DFT results

According to PBE, tetragonal AlCoGeRu (space group P4mm) has a unit cell volume of 51.54 Å³, a number of formula units Z of 1 and a volume per atom of 12.89 Å³.

At the SCAN level, rock-salt VN (space group Fm-3m) shows a unit cell volume of 68.46 Å³, a number of formula units Z of 4 and a volume per atom of 8.557 Å³.

According to r²SCAN, cubic AlMn2Ti (space group Fm-3m) has a unit cell volume of 225.9 Å³ and a number of atoms in the cell of 16.

According to r²SCAN, cubic BaH3Na (space group Pm-3m) has a unit cell volume (Z = 1) of 76.70 Å³.

At the r²SCAN level, orthorhombic CsF5MgPd (space group Imma) shows a unit cell volume of 515.8 Å³ and a number of formula units Z of 4.

According to HSE06, CuAg4Zn4 (space group I4/mmm) has a unit cell volume of 281.8 Å³, a number of atoms in the cell of 18 and a volume per atom of 15.66 Å³.

According to r²SCAN, LaTiN2 (space group P4/nmm) has a unit cell volume (Z = 2) of 114.8 Å³.

According to r²SCAN, tetragonal PuSn2 (space group I41/amd) has a unit cell volume of 629.5 Å³, a number of atoms in the cell of 24 and a volume per atom of 26.23 Å³.

According to optB88-vdW, hexagonal chromium disilicide has a unit cell volume of 108.1 Å³ and a number of formula units Z of 3.

At the PET-OMAD-S (machine-learned potential) level, tetragonal InPd12Sn2 (space group I4/m) shows a unit cell volume (Z = 2) of 461.9 Å³.

According to PBEsol, tetragonal Ba3Cu2O5S2Sc2 (space group I4/mmm) has a unit cell volume of 452.5 Å³ and a number of atoms in the cell of 28.

According to r²SCAN, Sn2Ge3C (space group Imm2) has a unit cell volume of 265.8 Å³, a number of atoms in the cell of 12 and a volume per atom of 22.15 Å³.